DFT results

AgCd₈ (No. 139), (211) face / DFT-r2SCAN / E_vac − EF 4.10 eV